PBEsol predicts that B4Al2PSb5 [No. 156] has a cell volume (12 atoms) of 238.2 Å³.
PBEsol gives GeC2N4 [No. 224] a cell volume (Z = 2) of 325.2 Å³ and a volume per atom of 23.23 Å³.
r2SCAN predicts that GaW3 [No. 129] has a cell volume (Z = 2) of 124.6 Å³.
r2SCAN predicts that SnCdNa2SeS3 [No. 1] has a cell volume (Z = 1) of 220.7 Å³.
MEAM (force field) predicts that Ni6FeMn [No. 25] has a cell volume of 90.45 Å³ and a number of formula units Z of 1.
r2SCAN+U gives CuTlO [No. 88] a cell volume (Z = 16) of 945.1 Å³.
r2SCAN gives Ru19Er5P12 [No. 189] a cell volume of 527.0 Å³ and a number of atoms in the cell of 36.
r2SCAN gives Sc9B4C3 [No. 166] a cell volume (hexagonal axes, Z = 3) of 731.5 Å³.